crystal	space group	system	functional	net spin moment [μ_B/atom]
CsLiOsCl6	P312	-	r²SCAN+rVV10	0.22
vanadium diselenide	No. 160	at a pressure of 2 GPa	PBEsol+SOC	0.26
Sc₁₀Bi₃Te₃	No. 189	-	r²SCAN	0.00
Hf₃NbSe₈	No. 166	-	r²SCAN+rVV10	0.00
Mn₂CoZn	No. 99	-	HSEsol	2.48
UVMoO6	Cm	-	HSE06	0.56
Cu₆ScO₈I	No. 225	-	r²SCAN	0.25
Pt₇Ni₂	No. 162	(112̄0)-oriented surface, thickness t = 7.1 Å	PBEsol	0.33
Pu(OH)₂Br	No. 11	-	r²SCAN+U	0.00
Cs₂PaO₄	No. 139	-	r²SCAN	0.00
FeAlCr2O6	R3	-	r²SCAN+U	0.10
Ba₃Sc₂O₅I₂	No. 139	-	HSE06+D3	0.00
Co₄CuC₄	No. 87	-	r²SCAN	0.00
Fe₃At₈	No. 12	-	r²SCAN+rVV10	0.00
Tb2O2S	I4/mmm	-	PBEsol	2.40
Mn₇Fe₂Co₃Ni₆	No. 123	-	r²SCAN	2.40